First-principles data

| compound | symmetry | theory | result |
|---|---|---|---|
| RhNbO4 | Pna2_1, No. 33 | HSEsol | volume of the conventional unit cell (Z = 4) 255.1 Å³ |
| Tl2ZnBr4 | Ibam, No. 72 | r2SCAN+rVV10 | cell volume V 864.4 Å³; number of formula units Z 4 |
| Rh3SnB | P4/mbm, No. 127 | r²SCAN | unit cell volume (10 atoms) 139.1 Å³; volume per atom 13.91 Å³ |
| Ba3Cu2O6 | I4/mmm, No. 139 | r²SCAN | cell volume (22 atoms) 335.1 Å³ |
| Co4ZrC4 | P4_2/nmc, No. 137 | PBE | unit cell volume (Z = 2) 159.7 Å³; volume per atom 8.870 Å³ |
| PdMoO4 | P2/c, No. 13 | PET-OMat-S (machine-learned potential) | unit cell volume (Z = 2) 142.7 Å³ |
| SnGeSe4 | P21/m | rev-vdW-DF2 | volume of the unit cell (12 atoms) 293.6 Å³ |
| Al2PAs | Cm | PET-OMAD-S (machine-learned potential) | unit cell volume 345.9 Å³; number of atoms in the cell 16; volume per atom 21.62 Å³ |